Calculated properties

formula, space group, theory, result
Ta4AuSiC2, P-6m2, HSE06 hybrid DFT, volume of the unit cell 113.6 Å³; number of formula units Z 1; volume per atom 14.20 Å³
Y₂Pd₂Cu₃, No. 12, r2SCAN meta-GGA, volume of the unit cell 245.1 Å³; number of formula units Z 2
CeAgP4O12, P21/c, r2SCAN+U, volume of the unit cell (Z = 4) 968.4 Å³
sodium bismuth sulfide (NaBiS₂), No. 141, r2SCAN meta-GGA, volume of the unit cell 374.2 Å³; number of formula units Z 4
Ti₂NbSi₂, No. 127, r2SCAN meta-GGA, volume of the unit cell 153.4 Å³; number of atoms in the cell 10
wurtzite GaP, P63mc, DFT-LDA, volume of the unit cell 78.46 Å³; number of atoms in the cell 4
Co₂AgCu, No. 99, r2SCAN meta-GGA, volume of the unit cell (4 atoms) 50.79 Å³
MnGa2S2Se2, P1, LC-ωPBE, volume of the unit cell (Z = 1) 161.3 Å³; volume per atom 23.04 Å³
TiCF₇, No. 4, r2SCAN+U+rVV10, volume of the unit cell (Z = 4) 432.0 Å³
ordered Sr₀.₅Ca₀.₅TiO₃, No. 225, MACE-MPA-0 (machine-learned potential), volume of the unit cell (40 atoms) 480.6 Å³; volume per atom 12.01 Å³
tetragonal scheelite BVO, -, PBE0, volume of the unit cell 303.6 Å³; number of formula units Z 4
ordered Cd₀.₅Zn₀.₅SiP₂, No. 82, HSE06 hybrid DFT, volume of the unit cell 322.6 Å³; number of atoms in the cell 16
K₃Mn₂Sb₂As₂, No. 99, DFT (PBE), volume of the unit cell (9 atoms) 296.6 Å³
barium tritelluride (BaTe₃), No. 194, DFT (PBE), volume of the unit cell (8 atoms) 271.8 Å³
Ta₇Ru, No. 139, r2SCAN+SOC, volume of the unit cell (Z = 2) 277.1 Å³; volume per atom 17.32 Å³
Cu₂ZnICl₃, No. 8, r2SCAN meta-GGA, volume of the unit cell 337.1 Å³; number of atoms in the cell 14
BaSrAs2, P-62m, r2SCAN+rVV10, volume of the unit cell 397.8 Å³; number of formula units Z 3
WRuNi₂, No. 119, r2SCAN meta-GGA, volume of the unit cell (Z = 2) 100.5 Å³
RbLiSnF6, P312, r2SCAN meta-GGA, volume of the unit cell (Z = 1) 150.5 Å³
Ti₂NbSn, No. 225, r2SCAN+D3(BJ), volume of the unit cell 278.8 Å³; number of formula units Z 4
Li₂TiTeO₆, No. 225, r2SCAN meta-GGA, volume of the unit cell (40 atoms) 444.0 Å³; volume per atom 11.10 Å³
Ca₂Pd₅Au₁₂, No. 166, r2SCAN meta-GGA, volume of the unit cell (hexagonal axes) 1067 Å³; number of atoms in the cell 57
Mn₃Fe₃Si₂, No. 229, DFT (PBE), volume of the unit cell 366.7 Å³; number of formula units Z 4
BaAu₂Ge, No. 122, r2SCAN+rVV10, volume of the unit cell 441.3 Å³; number of formula units Z 4
V₂Al, No. 139, SOGGA, volume of the unit cell (6 atoms) 82.59 Å³
Au₄ZrO₄, No. 4, r2SCAN meta-GGA, volume of the unit cell 526.0 Å³; number of formula units Z 4; volume per atom 14.61 Å³
ScNiSn, No. 216, r2SCAN meta-GGA, volume of the unit cell 230.6 Å³; number of atoms in the cell 12; volume per atom 19.22 Å³
ScRhNiSn, No. 216, r2SCAN meta-GGA, volume of the unit cell 254.2 Å³; number of atoms in the cell 16; volume per atom 15.89 Å³
Au₄CuAl₅, No. 187, DFT-LDA, volume of the unit cell (10 atoms) 156.0 Å³
cubic Li3Bi, Fm-3m, DFT-LDA, volume of the unit cell 279.5 Å³; number of formula units Z 4
Au8Sn, I4/mmm, SOGGA, volume of the unit cell 311.5 Å³; number of atoms in the cell 18
Ca₂RuAuN, No. 123, r2SCAN meta-GGA, volume of the unit cell 94.50 Å³; number of formula units Z 1